formula  space group  case  method  intragrain lattice thermal conductivity along a for a grain size of 100 nm [W/(m·K)]  grain-interior phonon thermal conductivity parallel to b at 100 nm grain size [W/(m·K)]  c-axis lattice thermal conductivity of a single 100 nm grain [W/(m·K)]
triclinic LaO2  P-1  at 300 K  DFT (r2SCAN)  3.0  2.2  2.3
scheelite-type HoVO4  -  at 600 K  DFT (r2SCAN)  3.0  3.0  2.6